Calculations on tungsten diboride (WB2) (space group R-3m) with PET-OMat-S (machine-learned potential) yield a cell volume (hexagonal axes) of 86.08 Å³ and a number of atoms in the cell of 9.

With PET-OMat-S (machine-learned potential), we obtain for TlMgSbBr6 (space group P312) a conventional cell volume (Z = 1) of 330.7 Å³.

With r²SCAN+rVV10, we obtain for C8H7CoN3O2S2 (space group P-1) a conventional cell volume of 540.0 Å³ and a number of atoms in the cell of 46.

Calculations on CaAgIn5 (space group P4/mmm) with r²SCAN+SOC yield a unit cell volume (Z = 1) of 175.1 Å³ and a volume per atom of 25.02 Å³.

With PET-MAD-S 1.6+D3(BJ) (machine-learned potential), we obtain for GaYSb2 (space group P3m1) a unit cell volume (Z = 1) of 138.8 Å³.

With DFT (LDA), we obtain for GaSc3O6 (space group R3) a unit-cell volume (hexagonal axes) of 324.4 Å³ and a number of atoms in the cell of 30.

With DFT-PBEsol, we obtain for chalcopyrite zinc tin phosphide a cell volume (Z = 4) of 356.5 Å³.

With DFT-PBEsol, we obtain for Ca4SrO5 (space group I4/m) a unit cell volume (20 atoms) of 284.1 Å³ and a volume per atom of 14.21 Å³.

With DFT-r2SCAN, we obtain for TmFe2B2 (space group I4/mmm) a unit cell volume of 112.0 Å³ and a number of formula units Z of 2.

Calculations on PdCu2 (space group I4/mmm) with EAM (force field) (remark: doubtful: it relaxed to a cell whose proportions differ from the given one's by over 8%) yield a unit cell volume (6 atoms) of 79.51 Å³.

Calculations on Zr2N2O (space group Cc) with DFT-r2SCAN yield a unit-cell volume of 258.4 Å³, a number of formula units Z of 4 and a volume per atom of 12.92 Å³.

Calculations on MgCdSe2 (space group R3m) with SevenNet-0+D3(BJ) (machine-learned potential) yield a cell volume V (hexagonal axes) of 327.2 Å³ and a number of formula units Z of 3.

Calculations on Sc4Ga2O (space group P21/m) with DFT-r2SCAN yield a cell volume V (14 atoms) of 270.6 Å³.

Calculations on TiCu2Ir (space group Fm-3m) with PET-OMat-S (machine-learned potential) yield a unit cell volume of 217.0 Å³ and a number of atoms in the cell of 16.

With DFT-PBEsol, we obtain for cesium aluminate (CsAlO2) (space group I41/amd) a cell volume (16 atoms) of 266.5 Å³ and a volume per atom of 16.65 Å³.

Calculations on GaAl2Sb3 (space group Immm) with DFT-HSE06 yield a unit cell volume of 273.8 Å³ and a number of atoms in the cell of 12.